## Cs2MnZrSe4 in Fddd
r2SCAN+rVV10 results
EFG tensor eigenvalue Vzz for Se: 7.38 ×10²¹ V/m²
Se quadrupolar asymmetry parameter ηQ: 0.55

## Ru2Ge3 in P-4c2
HSE06 hybrid DFT results
calculated E_gap: 0.8 eV
experiment: band gap 0.34 eV (tetragonal high-temperature phase, high-temperature phase, gap derived from resistivity, resistivity vs temperature)

## tetragonal AuIrBaSb2 in P4/nmm
r2SCAN+rVV10 results
optical reflectivity R at 450 nm: 40 %
optical reflectivity R at 550 nm: 43 %
optical reflectivity R at 633 nm: 45 %
optical reflectivity R at 650 nm: 46 %

## monoclinic GaIrLa2 in P21/m
r2SCAN meta-GGA results
C46: 1.1 GPa